## IrPt₃ (space group P4/mmm)
SCAN+rVV10 results
volume per atom: 14.5 Å3/atom

## YCuZnAl (space group F4̄3m)
r²SCAN results
optical reflectivity R at 450 nm: 53 %
optical reflectivity R at 550 nm: 61 %
optical reflectivity R at 633 nm: 56 %
optical reflectivity R at 650 nm: 53 %

## ScAsTe₃ (space group R3m), temperature: 300
r²SCAN+rVV10 results
κL,c(300 K) from DFT (r2SCAN) + phonon BTE: 0.97 W/(m K)

## interface between VCo₂Ga and β-Ga₂O₃(001)
r²SCAN with HSE06 band edges results
remark: this method failed its lab check
Ec − EF at the interface: 0.56 eV
EF − Ev at the interface: 3.63 eV

## CaPo (space group Fm3̄m)
PBEsol results
theoretical density: 6.14 g cm⁻³
ΔE vs. competing phases: -350 meV atom⁻¹
measured: density 6.04 g/cm³ (halite type)

## Co5Ir2Pd8 (space group P-1)
r²SCAN results
theoretical density: 12.37 g cm⁻³
ΔE vs. competing phases: 40 meV atom⁻¹
cohesive energy Ec: 4.69 eV/atom
density of states at the Fermi level: 0.68 per eV per atom

## GeO₂ (space group Ama2), hole transport
r²SCAN with spin–orbit coupling results
remark: The holes are so heavy that they may hop rather than move in bands, which the calculation assumes
S at carrier concentration 1e+18 cm⁻³ and T = 300 K: 781 uV/K
S at carrier concentration 1e+19 cm⁻³ and T = 300 K: 583 uV/K
S at carrier concentration 1e+20 cm⁻³ and T = 300 K: 387 uV/K
S at carrier concentration 1e+21 cm⁻³ and T = 300 K: 208 uV/K

## cubic Hf₃N₄ (space group I4̄3d)
r²SCAN results
mean longitudinal optical phonon energy: 75 meV